Task: estimate the r2SCAN meta-GGA result for Y2ScRu5B2 in P4/mbm.
Answer: EFG V_zz (B) 0.12 ×10²¹ V/m², quadrupole asymmetry parameter for boron 0.11, modulus of the boron nuclear quadrupole coupling e²Qq/h 0.122 MHz and max. NQR freq. (B) 0.061 MHz

Task: estimate the HSE06 hybrid DFT result for Rb2TeO4 in C2/m.
Answer: theoretical smallest valence-to-conduction band separation at the same k-point 4.78 eV, theoretical band gap including spin-orbit coupling 4.66 eV, mass density 3.99 g/cc and formation energy ΔE_cp relative to the most competing phases -55 meV/atom

Task: estimate the PET-OMAD-S (machine-learned potential) result for TiMo2 in Cmmm.
Answer: K_0 190 GPa

Task: estimate the r2SCAN meta-GGA result for MgRh2Cu in C2/m.
Answer: ε″ (interband, 0.5 eV) 58, ε″ (interband, 0.75 eV) 54, ε″ (interband, 1 eV) 54, ε″ (interband, 1.25 eV) 38, ε″ (interband, 1.5 eV) 28 and ε″ (interband, 2 eV) 20